{"formula": "RbCo2P2", "sg": "I4/mmm", "xc": "DFT-r2SCAN", "net moment [μB/formula unit]": 0.00}
{"formula": "RbCu2O2", "sg": "Cmcm", "xc": "DFT-r2SCAN", "remark": "the magnetic order is undecided", "net magnetic moment [μB per formula unit]": 0.00}
{"formula": "YNi2F7", "sg": "Pnma", "xc": "r²SCAN+U", "net moment [μB/formula unit]": 0.00}
{"formula": "indium monoselenide (InSe)", "sg": "R3m", "xc": "HSE06+D3", "net magnetisation [μB per formula unit]": 0.00}